Computed values

Re₃Se₄Cl (space group P-1) by r2SCAN+rVV10 => monolayer electron affinity 5.23 eV, monolayer thickness t (top to bottom atomic plane) 7.90 Å, interlayer d-spacing of the bulk 8.11 Å, shortest interlayer contact distance d_min 3.23 Å